DFT results

When triclinic RbBr₃ (P-1) (cell parameters taken from KBr₃) is calculated with DFT (r2SCAN), the frequency of the lowest Γ-point optical mode (negative values denote imaginary frequencies) is 17.96 cm^-1.

When tetragonal Ni₂PdHfGe₂ (P4mm) is calculated with PET-OMat-S (machine-learned potential), the frequency of the lowest Γ-point optical mode (negative values denote imaginary frequencies) is 69.99 cm^-1.

We ran PET-OMat-S (machine-learned potential) on Zn3SeTe2 (P3m1) and found that its frequency of the lowest Γ-point optical mode (negative values denote imaginary frequencies) is 34.78 cm^-1, its directionally averaged lattice thermal conductivity κL at 300 K is 7.943 W m⁻¹ K⁻¹, its basal-plane (⊥ c) lattice thermal conductivity at T = 300 K is 7.963 W m⁻¹ K⁻¹, its lattice thermal conductivity in the c direction at 300 K is 7.903 W m⁻¹ K⁻¹ and its mean κ_lat of the monoisotopic crystal at T = 300 K is 8.194 W m⁻¹ K⁻¹.

When CuPt-ordered Ga2PAs (R3m) (at 0.5 GPa) is calculated with DFT (r2SCAN), the frequency of the lowest Γ-point optical mode (negative values denote imaginary frequencies) is 74.32 cm^-1.